Computed values

Task: estimate the r2SCAN with HSE06 band edges result for the point defect Hf$_\text{Dy}$ in B-type Dy$_2$O$_3$ (4i site at (0.47, 0, 0.19), under the growth conditions most favorable for the defect).
Answer: ΔE$_f$(q = +1) with the Fermi energy at the VBM -4.40 eV

Q: What does r2SCAN with HSE06 band edges give for the point defect V$_\text{N}$ in La(CN$_2$)F in Cmcm (atomic chemical potentials pinned by the products of host decomposition)?
A: The ΔE$_f$(q = +1) with the Fermi energy at the VBM is -1.23 eV, the ΔE$_f$(q = 0) with the Fermi energy at the VBM is 2.08 eV, the ΔE$_f$(q = -1) with the Fermi energy at the VBM is 5.59 eV, the ΔE$_f$(q = -2) with the Fermi energy at the VBM is 9.14 eV and the ΔE$_f$(q = -3) with the Fermi energy at the VBM is 13.14 eV.

Task: estimate the r2SCAN with HSE06 band edges result for interstitial H in cerussite (PbCO3) in Pnma (in the growth that favours it most).
Answer: ΔE$_f$(q = +1) with the Fermi energy at the VBM -1.37 eV and ΔE$_f$(q = -1) with the Fermi energy at the VBM 4.59 eV

Q: What does r2SCAN with HSE06 band edges give for the point defect Zr$_\text{La}$ in A-La$_2$O$_3$ (growth conditions most conducive to defect formation) (remark: further charges may be stable)?
A: The ΔE$_f$(q = +1) with the Fermi energy at the VBM is -3.14 eV and the ΔE$_f$(q = -1) with the Fermi energy at the VBM is 6.28 eV.